{"formula": "tetragonal Zr₂RuPdSb₂", "sg": "I-42d", "case": "p-type conduction", "xc": "r2SCAN + SOC", "remark": "The undoped crystal's own electrons and holes change the coefficient by 10 μV/K or more up to 10¹⁹ per cm³ at 900 K, and the second set's often at heavier doping and lower temperature too. Those values hang on the gap, and on giving electrons and holes the same relaxation time. HSE06 gives these bands a gap of 1.14 eV", "thermopower at 300 K for a doping level of 1e+18 cm⁻³ [uV/K]": 561, "thermopower at 300 K for a doping level of 1e+19 cm⁻³ [uV/K]": 366, "thermopower at 300 K for a doping level of 1e+20 cm⁻³ [uV/K]": 199, "thermopower at 300 K for a doping level of 1e+21 cm⁻³ [uV/K]": 110}
{"formula": "K2NiF4-type Ca₂GeO₄", "case": "p-type conduction", "xc": "r2SCAN + SOC", "thermopower at 300 K for a doping level of 1e+18 cm⁻³ [uV/K]": 629, "thermopower at 300 K for a doping level of 1e+19 cm⁻³ [uV/K]": 431, "thermopower at 300 K for a doping level of 1e+20 cm⁻³ [uV/K]": 238, "thermopower at 300 K for a doping level of 1e+21 cm⁻³ [uV/K]": 84}
{"formula": "rhombohedral RbTbS₂", "sg": "R-3m", "case": "p-type conduction", "xc": "DFT-HSE06", "thermopower at 300 K for a doping level of 1e+18 cm⁻³ [uV/K]": 564, "thermopower at 300 K for a doping level of 1e+19 cm⁻³ [uV/K]": 367, "thermopower at 300 K for a doping level of 1e+20 cm⁻³ [uV/K]": 181, "thermopower at 300 K for a doping level of 1e+21 cm⁻³ [uV/K]": 41}
{"formula": "BaTaVO6", "sg": "P3", "case": "electrons", "xc": "r2SCAN + SOC", "remark": "The electrons are so heavy that they may hop rather than move in bands, which the calculation assumes", "thermopower at 300 K for a doping level of 1e+18 cm⁻³ [uV/K]": -787, "thermopower at 300 K for a doping level of 1e+19 cm⁻³ [uV/K]": -589, "thermopower at 300 K for a doping level of 1e+20 cm⁻³ [uV/K]": -391, "thermopower at 300 K for a doping level of 1e+21 cm⁻³ [uV/K]": -196}
{"formula": "CaAl2Si2-type BaMg₂As₂", "case": "conduction-band electrons", "xc": "HSE06 + SOC", "thermopower at 300 K for a doping level of 1e+18 cm⁻³ [uV/K]": -517, "thermopower at 300 K for a doping level of 1e+19 cm⁻³ [uV/K]": -321, "thermopower at 300 K for a doping level of 1e+20 cm⁻³ [uV/K]": -142, "thermopower at 300 K for a doping level of 1e+21 cm⁻³ [uV/K]": -38}
{"formula": "IrSi3P3", "sg": "P21", "case": "electrons", "xc": "r2SCAN + SOC", "thermopower at 300 K for a doping level of 1e+18 cm⁻³ [uV/K]": -534, "thermopower at 300 K for a doping level of 1e+19 cm⁻³ [uV/K]": -339, "thermopower at 300 K for a doping level of 1e+20 cm⁻³ [uV/K]": -167, "thermopower at 300 K for a doping level of 1e+21 cm⁻³ [uV/K]": -57}
{"formula": "MgInGaTe4", "sg": "I-4", "case": "electrons", "xc": "r2SCAN + SOC", "thermopower at 300 K for a doping level of 1e+18 cm⁻³ [uV/K]": -454, "thermopower at 300 K for a doping level of 1e+19 cm⁻³ [uV/K]": -266, "thermopower at 300 K for a doping level of 1e+20 cm⁻³ [uV/K]": -135, "thermopower at 300 K for a doping level of 1e+21 cm⁻³ [uV/K]": -53}
{"formula": "ZnAl2S4", "sg": "Fd-3m", "case": "holes", "xc": "r2SCAN + SOC", "thermopower at 300 K for a doping level of 1e+18 cm⁻³ [uV/K]": 690, "thermopower at 300 K for a doping level of 1e+19 cm⁻³ [uV/K]": 492, "thermopower at 300 K for a doping level of 1e+20 cm⁻³ [uV/K]": 294, "thermopower at 300 K for a doping level of 1e+21 cm⁻³ [uV/K]": 108}
{"formula": "monoclinic Li₂Sn(OH)₆·2H₂O", "sg": "P2₁/c", "case": "conduction-band electrons", "xc": "r2SCAN + SOC", "thermopower at 300 K for a doping level of 1e+18 cm⁻³ [uV/K]": -409, "thermopower at 300 K for a doping level of 1e+19 cm⁻³ [uV/K]": -218, "thermopower at 300 K for a doping level of 1e+20 cm⁻³ [uV/K]": -71}
{"formula": "hexagonal CaZnSn", "sg": "P6₃/mmc", "case": "conduction-band electrons", "xc": "HSE06 + SOC", "thermopower at 300 K for a doping level of 1e+18 cm⁻³ [uV/K]": -34, "thermopower at 300 K for a doping level of 1e+19 cm⁻³ [uV/K]": -34, "thermopower at 300 K for a doping level of 1e+20 cm⁻³ [uV/K]": -38, "thermopower at 300 K for a doping level of 1e+21 cm⁻³ [uV/K]": -43}
{"formula": "orthorhombic Ag₂GeO₃", "sg": "P2₁2₁2₁", "case": "conduction-band electrons", "xc": "HSE06 + SOC", "thermopower at 300 K for a doping level of 1e+18 cm⁻³ [uV/K]": -375, "thermopower at 300 K for a doping level of 1e+19 cm⁻³ [uV/K]": -186, "thermopower at 300 K for a doping level of 1e+20 cm⁻³ [uV/K]": -55}
{"formula": "triclinic C₂H₅KN₃O₄PS", "sg": "P-1", "case": "conduction-band electrons", "xc": "HSE06 + SOC", "thermopower at 300 K for a doping level of 1e+18 cm⁻³ [uV/K]": -680, "thermopower at 300 K for a doping level of 1e+19 cm⁻³ [uV/K]": -482, "thermopower at 300 K for a doping level of 1e+20 cm⁻³ [uV/K]": -285, "thermopower at 300 K for a doping level of 1e+21 cm⁻³ [uV/K]": -97}
{"formula": "Sr4P2Te", "sg": "Fd-3m", "case": "holes", "xc": "r2SCAN + SOC", "thermopower at 300 K for a doping level of 1e+18 cm⁻³ [uV/K]": 718, "thermopower at 300 K for a doping level of 1e+19 cm⁻³ [uV/K]": 520, "thermopower at 300 K for a doping level of 1e+20 cm⁻³ [uV/K]": 321, "thermopower at 300 K for a doping level of 1e+21 cm⁻³ [uV/K]": 120}
{"formula": "CdCl2-type MgCl₂", "case": "conduction-band electrons", "xc": "r2SCAN + SOC", "thermopower at 300 K for a doping level of 1e+18 cm⁻³ [uV/K]": -371, "thermopower at 300 K for a doping level of 1e+19 cm⁻³ [uV/K]": -184, "thermopower at 300 K for a doping level of 1e+20 cm⁻³ [uV/K]": -54}
{"formula": "orthorhombic BaSiN₂", "sg": "Cmce", "case": "p-type conduction", "xc": "HSE06 + SOC", "thermopower at 300 K for a doping level of 1e+18 cm⁻³ [uV/K]": 528, "thermopower at 300 K for a doping level of 1e+19 cm⁻³ [uV/K]": 334, "thermopower at 300 K for a doping level of 1e+20 cm⁻³ [uV/K]": 171, "thermopower at 300 K for a doping level of 1e+21 cm⁻³ [uV/K]": 82}
{"formula": "orthorhombic CuSi₂P₃", "sg": "Imm2", "case": "conduction-band electrons", "xc": "r2SCAN + SOC", "remark": "The undoped crystal's own electrons and holes change the coefficient by 10 μV/K or more up to 10²⁰ per cm³ at 300 K, up to 10²⁰ at 600 K and up to 10²⁰ at 900 K, and the second set's often at heavier doping and lower temperature too. Those values hang on the overlap, and on giving electrons and holes the same relaxation time. r2SCAN can close a real gap. HSE06 gives these bands a gap of 0.27 eV", "thermopower at 300 K for a doping level of 1e+18 cm⁻³ [uV/K]": -11, "thermopower at 300 K for a doping level of 1e+19 cm⁻³ [uV/K]": -20, "thermopower at 300 K for a doping level of 1e+20 cm⁻³ [uV/K]": -76, "thermopower at 300 K for a doping level of 1e+21 cm⁻³ [uV/K]": -44}
{"formula": "AlZrSbO6", "sg": "P42nm", "case": "electrons", "xc": "r2SCAN + SOC", "thermopower at 300 K for a doping level of 1e+18 cm⁻³ [uV/K]": -501, "thermopower at 300 K for a doping level of 1e+19 cm⁻³ [uV/K]": -305, "thermopower at 300 K for a doping level of 1e+20 cm⁻³ [uV/K]": -131, "thermopower at 300 K for a doping level of 1e+21 cm⁻³ [uV/K]": -42}
{"formula": "tetragonal Mg₂HgZnSe₄", "sg": "I-42m", "case": "p-type conduction", "xc": "HSE06 + SOC", "thermopower at 300 K for a doping level of 1e+18 cm⁻³ [uV/K]": 535, "thermopower at 300 K for a doping level of 1e+19 cm⁻³ [uV/K]": 340, "thermopower at 300 K for a doping level of 1e+20 cm⁻³ [uV/K]": 162, "thermopower at 300 K for a doping level of 1e+21 cm⁻³ [uV/K]": 56}
{"formula": "triclinic CeHf₇O₁₆", "sg": "P-1", "case": "conduction-band electrons", "xc": "r2SCAN + SOC", "remark": "The electrons are so heavy that they may hop rather than move in bands, which the calculation assumes", "thermopower at 300 K for a doping level of 1e+18 cm⁻³ [uV/K]": -746, "thermopower at 300 K for a doping level of 1e+19 cm⁻³ [uV/K]": -548, "thermopower at 300 K for a doping level of 1e+20 cm⁻³ [uV/K]": -348, "thermopower at 300 K for a doping level of 1e+21 cm⁻³ [uV/K]": -140}
{"formula": "Ag2HgSiSe2S2", "sg": "C2", "case": "electrons", "xc": "HSE06 + SOC", "thermopower at 300 K for a doping level of 1e+18 cm⁻³ [uV/K]": -277, "thermopower at 300 K for a doping level of 1e+19 cm⁻³ [uV/K]": -111, "thermopower at 300 K for a doping level of 1e+20 cm⁻³ [uV/K]": -31}
{"formula": "orthorhombic BaCuScTe₃", "sg": "Cmcm", "case": "conduction-band electrons", "xc": "HSE06 + SOC", "thermopower at 300 K for a doping level of 1e+18 cm⁻³ [uV/K]": -420, "thermopower at 300 K for a doping level of 1e+19 cm⁻³ [uV/K]": -228, "thermopower at 300 K for a doping level of 1e+20 cm⁻³ [uV/K]": -78, "thermopower at 300 K for a doping level of 1e+21 cm⁻³ [uV/K]": -22}
{"formula": "orthorhombic CaSn₂O₅", "sg": "Cmcm", "case": "conduction-band electrons", "xc": "r2SCAN + SOC", "thermopower at 300 K for a doping level of 1e+18 cm⁻³ [uV/K]": -340, "thermopower at 300 K for a doping level of 1e+19 cm⁻³ [uV/K]": -158, "thermopower at 300 K for a doping level of 1e+20 cm⁻³ [uV/K]": -43}
{"formula": "orthorhombic CaGa₂Se₂S₂", "sg": "Cccm", "case": "conduction-band electrons", "xc": "HSE06 + SOC", "thermopower at 300 K for a doping level of 1e+18 cm⁻³ [uV/K]": -431, "thermopower at 300 K for a doping level of 1e+19 cm⁻³ [uV/K]": -250, "thermopower at 300 K for a doping level of 1e+20 cm⁻³ [uV/K]": -124, "thermopower at 300 K for a doping level of 1e+21 cm⁻³ [uV/K]": -38}
{"formula": "triclinic SrZn(OH)₄·H₂O", "sg": "P-1", "case": "conduction-band electrons", "xc": "r2SCAN + SOC", "thermopower at 300 K for a doping level of 1e+18 cm⁻³ [uV/K]": -395, "thermopower at 300 K for a doping level of 1e+19 cm⁻³ [uV/K]": -205, "thermopower at 300 K for a doping level of 1e+20 cm⁻³ [uV/K]": -64}